| Crystal | Space group | Functional | Result |
|---|---|---|---|
| Sr4PI5 | C2/m | r2SCAN | shear modulus G 10 GPa; Young's modulus (Y) 26 GPa |
| La2MnIr3Si4 | P-4m2, No. 115 | r2SCAN | shear modulus G 54.9 GPa; Young's modulus (Y) 146 GPa; Poisson ratio 0.33; density 9.51 g/cm^3; modulus of hydrostatic compression 147 GPa; universal anisotropy index A^U 0.47 |
| Sc3NiSi2 | Pnma, No. 62 | r2SCAN | shear modulus G 57.0 GPa; Young's modulus (Y) 143 GPa; Poisson ratio 0.26; density 3.82 g/cm^3; modulus of hydrostatic compression 94.6 GPa; universal anisotropy index A^U 0.81 |
| Sr2Ru2Rh3B4 | Fmmm, No. 69 | r2SCAN | shear modulus G 77.0 GPa; Young's modulus (Y) 198 GPa; Poisson ratio 0.28; density 7.65 g/cm^3; modulus of hydrostatic compression 151 GPa; universal anisotropy index A^U 0.34 |